Computed values

According to DFT-PBEsol, Zn6SeTe5 [P3m1] has a bulk modulus of 52 GPa.

At the DFT-r2SCAN level, ordered In₀.₅Al₀.₅P [Pmn2₁] shows a bulk modulus of 78 GPa.

At the DFT-r2SCAN level, Sc₂Ti₃Ga₄ [P2₁/c] shows a bulk modulus of 104 GPa.

At the r2SCAN+rVV10 level, ordered Ge₀.₂₅Si₀.₇₅ [P3̄m1] shows a bulk modulus of 92 GPa.

At the r2SCAN+U level, Fe2TiO5 [C2/c] shows a bulk modulus of 205 GPa.

According to PET-OMAD-S (machine-learned potential), RhAgCu₂ [Pmm2] has a bulk modulus of 166 GPa.

According to DFT-r2SCAN, Ba8Bi2O11 [P21/c] has a bulk modulus of 66 GPa.

At the DFT-r2SCAN level, Mg6Ag5In [Immm] shows a bulk modulus of 66 GPa.

According to r2SCAN+rVV10, Cs4Cu3AuTe14Se2 [P1] has a bulk modulus of 19 GPa.

At the DFT-r2SCAN level, DyHg [Pm-3m] shows a bulk modulus of 76 GPa.

At the DFT-r2SCAN level, AgCuIn2S4 [I-42m] shows a bulk modulus of 67 GPa.

At the DFT-r2SCAN level, SrNi₂Rh₃ [P6/mmm] shows a bulk modulus of 150 GPa.

According to DFT-r2SCAN, InAlO₃ [P6₃/mmc] has a bulk modulus of 208 GPa.

At the DFT-r2SCAN level, KLiMgS₂ [I4̄m2] shows a bulk modulus of 28 GPa.

According to DFT-r2SCAN, NiZnAl₄ [I4₁/amd] has a bulk modulus of 102 GPa.

At the DFT-r2SCAN level, Ba₂Sb₂O₇ [Imma] shows a bulk modulus of 139 GPa.